First-principles data

Calculations on ScHfIrCo (No. 216) with HSE06 yield a net moment of 0.26 μB per atom. With r²SCAN, we obtain for Pt3Ni (No. 47) a net moment of 0.53 μB per atom. Calculations on Cs2LiEuCl6 (No. 225) with r2SCAN+rVV10 yield a net moment of 0.60 μB per atom. Calculations on Sc6Ir2B (C2/m) with r²SCAN yield a net moment of 0.00 μB per atom. Calculations on Cs2Hg2ZnSnSb4 (No. 31) with HSE06 yield a net moment of 0.00 μB per atom. Calculations on Pd2VTe4 (No. 12) with r²SCAN yield a net moment of 0.00 μB per atom. With r²SCAN, we obtain for Gd3PdAl3Ge2 (P-62m) a net moment of 0.00 μB per atom. Calculations on Rh3Ag2In (No. 123) with GGA-PBEsol yield a net moment of 0.19 μB per atom. With PBEsol+U, we obtain for NiSnF6 (No. 148) (at 10 GPa) a net moment of 0.25 μB per atom. With r²SCAN, we obtain for FeSbS (Pmn21) a net moment of 0.30 μB per atom. Calculations on RbBaCrO4 (Pnma) with r2SCAN+U yield a net moment of 0.14 μB per atom. With HSE06, we obtain for SiC (No. 223) a net moment of 0.00 μB per atom.